Calculated properties

When BaMg2(PO4)2 (space group R-3, #148) (temperature: 300) is calculated with DFT-HSE06, the BTE-predicted c-direction phonon thermal conductivity κph at 300 K in HSE06 is 1.74 W/(m·K).
When zircon terbium vanadate (temperature: 300) is calculated with DFT-HSE06, the BTE-predicted c-direction phonon thermal conductivity κph at 300 K in HSE06 is 9.26 W/(m·K).